Computed values

rubidium uranium ruthenium oxide (RbURuO6) [Imma] by r²SCAN -> highest spin moment in any atom-centred sphere 1.29 Bohr magnetons, average spin splitting within 1 eV below the valence band maximum 0.029 eV, mean spin splitting ⟨ΔEs⟩ of the empty bands (lowest 1 eV) 0.035 eV, energy change from the most favourable altermagnetic order to the most favourable competing order -0.1 meV per magnetic atom